{"compound": "BaMn2P2", "space_group": "I4/mmm", "method": "r²SCAN", "volume of the unit cell (10 atoms) [Å³]": 213.0, "volume per atom [Å³]": 21.30}
{"compound": "Al6Ti2Mo", "space_group": "C222, No. 21", "method": "SCAN", "unit cell volume (18 atoms) [Å³]": 288.0, "volume per atom [Å³]": 16.00}
{"compound": "Nb2ScYO8", "space_group": "P2, No. 3", "method": "SevenNet-0 (machine-learned potential)", "volume of the conventional unit cell (Z = 1) [Å³]": 152.1}
{"compound": "potassium metaborate (KBO2)", "space_group": "R-3c, No. 167", "method": "B3LYP", "unit-cell volume (hexagonal axes) [Å³]": 1076, "number of formula units Z": 18}
{"compound": "TaSnGaO6", "space_group": "Pbcn, No. 60", "method": "HSE", "cell volume V (36 atoms) [Å³]": 396.0, "volume per atom [Å³]": 11.00}
{"compound": "Mg6CdZn2W3", "space_group": "Fmmm, No. 69", "method": "HSE12", "cell volume V [Å³]": 825.7, "number of formula units Z": 4, "volume per atom [Å³]": 17.20}
{"compound": "WMoNbC3", "space_group": "Pm", "method": "MS-B86bl", "cell volume [Å³]": 64.44, "number of atoms in the cell": 6}
{"compound": "indium nitride (InN)", "space_group": "F-43m, No. 216", "method": "rSCAN", "cell volume (Z = 4) [Å³]": 124.8}
{"compound": "As2STe2", "space_group": "R3m, No. 160", "method": "PET-OMAD-S+D3(BJ) (machine-learned potential)", "volume of the conventional unit cell (hexagonal axes, Z = 3) [Å³]": 345.3, "volume per atom [Å³]": 23.02}
{"compound": "BaMg2As2O8", "space_group": "R-3, No. 148", "method": "r²SCAN", "volume of the unit cell (hexagonal axes, Z = 3) [Å³]": 507.8}
{"compound": "ScZrMo4", "space_group": "F-43m", "method": "HSE", "cell volume (Z = 4) [Å³]": 430.2, "volume per atom [Å³]": 17.92}
{"compound": "Al4GaIn5As2Sb8", "space_group": "C2, No. 5", "method": "GGA-PBEsol", "volume of the unit cell [Å³]": 1212, "number of formula units Z": 2}